Simulation summary

HSE06 gives Ba$_3$In$_2$O$_6$ [No. 139] a calculated smallest direct band-gap energy E$_g$,dir of 2.84 eV.